Simulation summary

A Ge_In center in cubic ZnIn2 (Fm-3m) (1 in 16) was studied in TM (remark: doubtful), where its DOS near EF (about ±0.4 eV) equals 0.324 states/eV per atom. Sr3CaPt4Ga2 (C2) was studied in WC, where its DOS near EF (about ±0.4 eV) equals 0.444 states/eV per atom. Within HSE12, triclinic Y3Co2Sn3 (P-1) is found to have a DOS near EF (about ±0.4 eV) of 0.380 states/eV per atom. Within HSE06, V substituting for Cr in Cr4Ga (I4/m) (12.5% V) (remark: doubtful: the average over energy may be far from the value at the Fermi level itself, and can even change the other way) is found to have a DOS near EF (about ±0.4 eV) of 0.441 states/eV per atom. Within GGA-PBEsol, trigonal Ti2NiF9 (P-3m1) (remark: doubtful) is found to have a DOS near EF (about ±0.4 eV) of 0.697 states/eV per atom and a DOS spin polarization near EF of 1.30 %. Within HSE06, tetragonal Zr5C2N3 (I4/mmm) is found to have a DOS near EF (about ±0.4 eV) of 0.224 states/eV per atom. Within GGA-PBEsol, Ti4RuFe3 (I4/mmm) (at 8 GPa) (remark: doubtful: the average over energy may be far from the value at the Fermi level itself, and can even change the other way) is found to have a DOS near EF (about ±0.4 eV) of 0.443 states/eV per atom. Ni substituting for Rh in Nb2IrRh (P4/mmm) (25% Ni) was studied in HSE06, where its DOS near EF (about ±0.4 eV) equals 0.654 states/eV per atom. monoclinic PdPtBi2O8 (P2/m) (+0.5% biaxial strain in the (100) plane) was studied in r²SCAN, where its DOS near EF (about ±0.4 eV) equals 0.337 states/eV per atom. monoclinic HfTa3SiGe (C2) was studied in r²SCAN-L, where its DOS near EF (about ±0.4 eV) equals 0.554 states/eV per atom. Within GGA-PBEsol, a neutral Vac_Zr center in triclinic Hf2Zr2C3 (P-1) (28-atom cell) is found to have a DOS near EF (about ±0.4 eV) of 0.385 states/eV per atom. A Co_Cr center in tetragonal SrCrNiP2 (I-4m2) (1 in 5) was studied in r²SCAN, where its DOS near EF (about ±0.4 eV) equals 0.522 states/eV per atom.